[r2SCAN shifted to the HSE06 gap] SrRuO3 (C2/m, #12): principal refractive index at 589 nm (30° from a) = 2.30, refractive index along the b axis at 589 nm = 3.70, n (λ = 589 nm, E at 41° to c) = 4.62
[r2SCAN+rVV10 shifted to the HSE06 gap] AgCu2TaSe4 (P-42m): ordinary refractive index at 589 nm = 2.83, refractive index nc at 589 nm = 2.70
[r2SCAN shifted to the HSE06 gap] Rb2LaSmO4 (P2/m, #10): refractive index n for 589 nm light polarised normal to (001) = 1.82, refractive index along the b axis at 589 nm = 1.91, RI at 589 nm (along a) = 1.91
[r2SCAN shifted to the HSE06 gap] BaSe2O5 (P21/c, #14): principal refractive index at 589 nm (18° from a) = 1.88, refractive index along the b axis at 589 nm = 1.90, n (λ = 589 nm, E at 21° to c) = 1.94
[r2SCAN+rVV10 shifted to the HSE06 gap] AgSnAsTe3 (P21/m, #11): refractive index along the b axis at 589 nm = 4.49, RI at 589 nm (along a) = 3.91, refractive index n for 589 nm light polarised normal to (001) = 4.76
[r2SCAN shifted to the HSE06 gap] SmZnAsO (P4/nmm, #129): ordinary refractive index at 589 nm = 3.36, refractive index nc at 589 nm = 3.06
[r2SCAN shifted to the HSE06 gap] LiTlP2O7 (P21): n (λ = 589 nm, E at 33° to c) = 1.69, principal refractive index at 589 nm (13° from a) = 1.71, refractive index along the b axis at 589 nm = 1.73
[r2SCAN+rVV10 shifted to the HSE06 gap] LiAgGa2Te4 (I-4, #82): ordinary refractive index at 589 nm = 3.33, refractive index nc at 589 nm = 3.35
[r2SCAN+rVV10 shifted to the HSE06 gap] C13H12AlCl3N2 (P-1, #2): n (λ = 589 nm, E at 17° to c) = 1.68, principal refractive index at 589 nm (12° from a) = 1.76, index of refraction at 589 nm along a principal axis tilted 32° from b = 1.96
[r2SCAN shifted to the HSE06 gap] Fr2NbOF5 (I4mm): ordinary refractive index at 589 nm = 1.54, refractive index nc at 589 nm = 1.63
[r2SCAN shifted to the HSE06 gap] keutschite (AgCu2AsS4): ordinary refractive index at 589 nm = 3.79, refractive index nc at 589 nm = 4.14
[r2SCAN+rVV10 shifted to the HSE06 gap] Ra2Ca2Sb2O (I4/mmm, #139): ordinary refractive index at 589 nm = 3.10, refractive index nc at 589 nm = 3.21
[r2SCAN+rVV10 shifted to the HSE06 gap] C8H8Cl2N2 (P21/c, #14): n(589 nm) for E ⊥ bc = 1.62, refractive index nc at 589 nm = 1.89, refractive index along the b axis at 589 nm = 2.00
[r2SCAN+rVV10 shifted to the HSE06 gap] RbLiNd2Se4 (Cmcm, #63): RI at 589 nm (along a) = 2.64, refractive index along the b axis at 589 nm = 2.53, refractive index nc at 589 nm = 2.56
[r2SCAN+rVV10 shifted to the HSE06 gap] C12H12BiI3N2 (P-1): principal refractive index at 589 nm (42° from a) = 1.99, n (λ = 589 nm, E at 15° to c) = 2.06, principal refractive index at 589 nm (48° from a) = 2.23
[r2SCAN+rVV10 shifted to the HSE06 gap] C11H17NO6 (P21, #4): principal refractive index at 589 nm (36° from a) = 1.57, n (λ = 589 nm, E at 28° to c) = 1.58, refractive index along the b axis at 589 nm = 1.61